{"compound": "orthorhombic GeAsS", "space_group": "No. 52", "system": "Br-for-S substitution (BrS)", "method": "r2SCAN+rVV10 with HSE06 band edges", "remark": "further charges may be stable", "transition level above valence band (+1/-1) [eV]": 1.66, "transition level below conduction band (+1/-1) [eV]": 0.93}
{"compound": "orthorhombic NH4MgPO4·6H2O", "space_group": "No. 31", "system": "O monovacancy (VO), 2a position with (x, y, z) = (0, 0.45, 0.28)", "method": "r2SCAN+rVV10 with HSE06 band edges", "remark": "further charges may be stable", "transition level above valence band (+2/0) [eV]": 2.37, "transition level below conduction band (+2/0) [eV]": 4.35}
{"compound": "HfSiO4", "space_group": "I41/amd", "system": "Si on Hf's site next to a vacancy of Hf", "method": "HSE06", "remark": "the host may rearrange around Si_Hf–v_Hf(+1)", "transition level above valence band (+1/0) [eV]": 0.89, "transition level below conduction band (+1/0) [eV]": 6.35}
{"compound": "tetragonal GaInAg2S4", "space_group": "No. 82", "system": "F-for-S substitution (FS)", "method": "HSE06", "transition level above valence band (+1/-1) [eV]": 1.62, "transition level below conduction band (+1/-1) [eV]": 0.21}